compound, symmetry, case, functional, remark, result
21R-SiC, -, "point defect B_C, crystallographic site 3a located at 0, 0, 0.04", r2SCAN with HSE06 band edges, -, zero phonon line (electron capture at charge 0) 1.66 eV; relaxation energy (electron capture at charge 0) 0.34 eV; mean phonon energy (electron capture at charge 0) 92 meV; lower bound on the Huang Rhys factor (electron capture at charge 0) 3.7; classical barrier to nonradiative capture (electron capture at charge 0) 1.30 eV; emission peak if radiative (electron capture at charge 0) 1.32 eV
CH6BeCl3P, #7, -, r2SCAN+rVV10, -, formation energy -0.68 eV per atom
La8GeP3Te4, #166, "point defect I_Te (site 1 of 2), 1 in every 8 substituted", DFT (PBEsol), -, substitution energy 0.39 eV
CrMnCo4Al2, #166, -, DFT (PBEsol), -, density 7.370 g/cm³; mean distance to the nearest neighbour 2.426 Å; lattice constant a 3.983 Å; lattice constant c 19.52 Å; mean distance from the Mn site to its 8 nearest neighbours 2.451 Å
PuBr3-type DyCl3(021) surface, -, "Cl termination above Dy, from the bulk band edges", r2SCAN+rVV10, 4f levels left out, surface ionization energy 8.04 eV
CuBSe2, Pna21, -, DFT (r2SCAN), -, highest polar longitudinal frequency 629 cm-1
MnAu3Al2, Cmmm, -, DFT (r2SCAN), -, largest spin moment within a sphere 4.11 μB
Ca4O3, #166, -, DFT (r2SCAN), -, net magnetic moment 0.00 μB per atom
CrAu6Ga, #69, -, DFT (r2SCAN), -, elastic constant (C11) 152 GPa; elastic constant (C12) 129 GPa; elastic constant (C13) 136 GPa; elastic constant (C22) 137 GPa; elastic constant (C23) 136 GPa; elastic constant (C33) 140 GPa
Mn3PSe8, #166, -, r2SCAN+rVV10, -, shear modulus 22.8 GPa; Young's modulus 56.9 GPa; Poisson ratio 0.25; density 5.34 g/cm³; hydrostatic bulk modulus 29.6 GPa; universal anisotropy index 5.6
1L-SnSe2/1L-BiTeCl, -, -, r2SCAN+rVV10, -, binding energy 10.2 meV/Å²; spacing 3.41 Å; interface dipole 0.0111 eV
HgIn4P4S, #160, electrons, r2SCAN + SOC, -, Seebeck coefficient at 300 K (doping 1e+18 per cm³) -181 μV/K; Seebeck coefficient at 300 K (doping 1e+19 per cm³) -59 μV/K